First-principles data

compound; space group; case; functional; remark; result
CoLa3Sb; Pm-3m; -; MACE-MPA-0 (machine-learned potential); -; bulk modulus K 46 GPa
Co7Si12O24Cl14; P-3; -; r2SCAN+U+rVV10; -; volume 16.9 Å³ per atom
CrNi2S4; I-42m; -; vdW-DF-cx; -; calculated band gap E_g 0.00 eV
SrAg2GaIn; Imm2; -; DFT-PBEsol; -; "wavenumber of the lowest-lying optical phonon at the Brillouin zone centre (negative if imaginary) 51.45 cm^-1; λ_ep 0.533; electronic mean free path at T = 300 K 6.527 nm"
L10 FeNi; -; +3% [100] uniaxial strain, lateral dimensions fixed; DFT-PBEsol; doubtful; strain-induced change in total energy 11.12 meV atom⁻¹
stack of two Ti2AsTe2 monolayers; -; -; r2SCAN+rVV10; -; "k_n 49.0 GPa/nm; interfacial shear stiffness 17.6 GPa/nm; vertical gap between the layers' outermost atomic centres 3.352 angstrom"
LaGeSe3; P2_1/c; -; r2SCAN+rVV10; -; VB1–VB2 splitting 0.18 eV
ordered Sn0.125Ge0.75Si0.125; I-42m; -; DFT (r2SCAN); -; calculated direct band gap 0.33 eV